Calculated properties

antifluorite Mg$_{2}$Si, uniaxially strained by +1.2% along [001]
functional: PET-OMAD-S (machine-learned potential)
lowest zone-center optical phonon frequency (negative if imaginary): 246.0 1/cm

La$_{3}$WO$_{6}$(BO$_{3}$) (P6$_{3}$, no. 173)
functional: r2SCAN
energy above the convex hull: 0.0 meV/atom
cohesive energy: 7.00 eV per atom
D$_{calc}$: 6.60 g/cm³
DFT+SOC formation energy: -3.312 eV per atom

NaNiAsO$_{4}$ (R$\bar{3}$, no. 148)
functional: r2SCAN+U
C11: 149 GPa
C12: 54.5 GPa
C13: 42.9 GPa
C33: 136 GPa
C44: 26.9 GPa
C14: 4.7 GPa

LiIn$_{2}$S$_{3}$Br (Ima2, no. 46)
functional: r2SCAN+rVV10
atomic volume: 22.9 Å^3/atom

Bi$_{3}$Al$_{5}$O$_{12}$ (Ia$\bar{3}$d, no. 230), Sn$_\text{Bi}$ center, under the most favorable growth conditions for the defect
functional: r2SCAN with HSE06 band edges
midgap formation energy: 1.91 eV

ScCu12 (I4/mmm)
functional: r2SCAN
average partial charge on scandium by Bader partitioning: 1.68 e
average partial charge on copper by Bader partitioning: -0.14 e

Ca$_{6}$Co$_{5}$O$_{15}$ (C2, no. 5)
functional: r2SCAN+U
effective density of states in the valence band at 300 K: 1.6e+21 cm⁻³
VB1–VB2 splitting in the spin channel of the VBM: 0.00 eV
energy offset to the valence-band maximum of the other spin channel: 0.02 eV

Rb$_{2}$Mg$_{3}$S$_{4}$ (Ibam, no. 72)
functional: r2SCAN+rVV10
energy above the convex hull: 0.0 meV/atom
cohesive energy: 3.76 eV per atom
D$_{calc}$: 2.66 g/cm³

TiTaNbMo3 (Cmm2)
functional: PET-MAD-S 1.6 (machine-learned potential)
G$_{VRH}$: 53.08 GPa
isotropic Young's modulus in the Voigt–Reuss–Hill (VRH) scheme: 142.9 GPa
ν$_{H}$: 0.346
polycrystalline longitudinal sound velocity: 4.693 km s⁻¹
polycrystalline transverse sound velocity: 2.279 km s⁻¹
Debye temperature (elastic): 299.4 K

AlClBr$_{2}$ (P1, no. 1)
functional: rVV10
remark: doubtful: it relaxed to a cell whose proportions differ from the given one's by over 8%
lowest zone-center optical phonon frequency (negative if imaginary): 71.23 1/cm

Tb$_{3}$In$_{5}$S$_{12}$ (P2$_{1}$/m, no. 11)
functional: r2SCAN
remark: 4f levels left out
energy above the convex hull: 6 meV/atom
D$_{calc}$: 5.26 g/cm³
experiment: density = 5.26 g/cm³ (monoclinic, X-ray density)

Cr$_{2}$Te$_{3}$ (P$\bar{3}$1c, no. 163)
functional: r2SCAN
heat of formation: -0.46 eV per atom

La$_{2}$Pd$_{4}$Ge$_{3}$Bi (P$\bar{4}$m2, no. 115)
functional: r2SCAN
Pd–Ge nearest-neighbor distance: 2.46 Å
Pd–Bi nearest-neighbor distance: 2.73 Å
La–Pd nearest-neighbor distance: 3.33 Å

La$_{2}$YAl$_{2}$ (Immm, no. 71)
functional: r2SCAN
interband imaginary permittivity ε″ at 3 eV: 12
interband imaginary permittivity ε″ at 5 eV: 6.0

BTl$_{3}$Al$_{3}$Sb$_{7}$ (R3m, no. 160)
functional: SevenNet-l3i5 (machine-learned potential)
lowest zone-center optical phonon frequency (negative if imaginary): 13.41 1/cm

NbSe$_{2}$–monolayer HfS$_{2}$ interface
functional: r2SCAN+rVV10
W$_{ad}$ (unrelaxed): 0.256 J/m^2
interfacial spacing: 3.34 Å
work function Φ of the contact: 5.778 eV
sheet-induced vacuum level shift: -0.047 eV

ZrNF (P2$_{1}$/c, no. 14), H$_\text{i}$ center
functional: the study of a defect in HSE06 (with r2SCAN's lattice and size correction)
defect acceptor charge transition level (CTL) relative to E$_{V}$ from the HSE06 hybrid functional: 2.41 eV
depth of the deepest CTL from the closest band edge (HSE06 hybrid functional): 0.84 eV
depth of the hydrogen interstitial donor level below the conduction band edge, from HSE06: 0.84 eV
HSE06 formation energy of H_i⁺ at the VBM (H$_{2}$ gas reference): -0.65 eV

HgNp(PO4)2 (C2/m)
functional: r2SCAN
conduction-band effective mass: 19.00 m₀

TlGa$_{2}$Cl$_{8}$ (C2/m, no. 12)
functional: r2SCAN+rVV10 shifted to the HSE06 gap
long-wavelength index of refraction: 2.18
ε$_{∞}$: 4.76
n at 589 nm: 2.25
birefringence in the long-wavelength limit: 0.433
birefringence value (Δn) at λ = 589 nm: 0.614
direct absorption edge (α = 1 μm⁻¹): 0.96 eV

UNpNiOs (F$\bar{4}$3m, no. 216)
functional: r2SCAN
interband imaginary permittivity ε″ at 3 eV: 31
interband imaginary permittivity ε″ at 5 eV: 14

La3InS6 (P21212), at 600 K
functional: r2SCAN
lattice heat conductivity: 0.94 W/mK
isotopically pure κ$_{ph}$: 0.94 W/mK
polycrystalline lattice thermal conductivity (100 nm grain size): 0.85 W/mK
lattice thermal diffusivity: 0.56 mm²/s
ρc_v: 1.67 MJ/(m³ K)
C$_{v}$-weighted anharmonic phonon linewidth as % of frequency: 5.4

Pmc21 InGaN2(010) [wurtzite (10-10)] on Pmc21 AlGaN2(100) [wurtzite (11-20)]
functional: r2SCAN+rVV10 with HSE06 band edges
valence band discontinuity ΔE$_{v}$ (positive if higher in InGaN$_{2}$): 0.43 eV
conduction band discontinuity ΔE$_{c}$ (positive if higher in InGaN$_{2}$): -2.36 eV

CsHgInCl$_{6}$ (P312, no. 149)
functional: r2SCAN
conduction-band effective mass: 0.79 m₀

C2/m As2Te3(001) on R-3m Bi2Te2S(0001)
functional: r2SCAN+rVV10
work of separation (WoS): 0.292 J/m^2
shortest nearest-neighbour distance across the interface: 3.41 Å

CsSbF$_{6}$ (R$\bar{3}$m, no. 166)
functional: r2SCAN
E$_{g}$ (r2SCAN, no SOC): 6.27 eV

Cr3NiAs4 (P2/m)
functional: r2SCAN
bulk modulus K: 106 GPa

TaFe$_{4}$Zn (F$\bar{4}$3m, no. 216)
functional: AM05
calculated bandgap energy: 0.00 eV

CaCdGe (P$\bar{6}$2m, no. 189)
functional: r2SCAN
root-mean-square displacement of Ca along one axis at 298 K: 0.097 Å
root-mean-square displacement of Cd along one axis at 298 K: 0.105 Å
root-mean-square displacement of Ge along one axis at 298 K: 0.091 Å

Eu$_{2}$YbAsCl$_{3}$ (P4/mmm, no. 123)
functional: r2SCAN+rVV10
net spin moment: 2.00 μ_B/atom

Zn$_{2}$As$_{2}$O$_{7}$ (C2/m, no. 12)
functional: PET-OMat-S (machine-learned potential)
remark: without LO-TO splitting
maximum zone-center phonon frequency (no LO-TO splitting): 922 1/cm

Ag (001) on top of Nb-ended aluminium diboride-structured NbB$_{2}$ (0001)
functional: r2SCAN+rVV10
interfacial cleavage energy: 3.34 J/m^2
metal–substrate work of adhesion W$_{a}$ (not exceeding 2σ_metal): 2.59 J/m^2
equilibrium contact angle: 0 °
interfacial separation: 2.39 Å

La$_{2}$NiPd$_{3}$As$_{4}$ (P$\bar{4}$m2, no. 115)
functional: r2SCAN
ρλ along the worst axis: 50.9 ×10⁻¹⁶ Ω m²